Calculated properties

compound, space group, functional, result
scheelite-type CaMoO4, -, SevenNet-l3i5 (machine-learned potential), conventional cell volume 326.4 Å³; number of atoms in the cell 24
CaAgGe2, "Pnma, no. 62", r²SCAN, volume of the unit cell 341.5 Å³; number of atoms in the cell 16
Pt2Al, "Pnma, no. 62", r²SCAN, volume of the unit cell 175.1 Å³; number of atoms in the cell 12
baddeleyite (ZrO2), -, MACE-MPA-0 (machine-learned potential), volume of the unit cell (12 atoms) 147.7 Å³
GaAlN2, "P3m1, no. 156", HSE, unit-cell volume 43.52 Å³; number of atoms in the cell 4
TaRu2Ti, "Fm-3m, no. 225", DFT-LDA, unit cell volume (16 atoms) 231.8 Å³
Mg2Pb2SbPAs2, "P1, no. 1", GGA-PBEsol, volume of the conventional unit cell (16 atoms) 476.1 Å³; volume per atom 29.76 Å³
Y2Ga2Ge2N, "I4/mmm, no. 139", r²SCAN, cell volume (14 atoms) 263.2 Å³
A15 Ta3Au, -, vdW-DF-cx, conventional cell volume (Z = 2) 140.3 Å³
NbGa2, "I4_1/amd, no. 141", r²SCAN, volume of the unit cell 386.2 Å³; number of atoms in the cell 24
CuPtCr3Te4, "P3m1, no. 156", r²SCAN, cell volume 219.2 Å³; number of atoms in the cell 9
BaAl2PtSi, I4mm, PET-OMAD-S (machine-learned potential), unit cell volume (10 atoms) 206.4 Å³